- Nb2Ru3Cd (space group P4/mmm): r2SCAN magnetic moment 0.00 μB/formula unit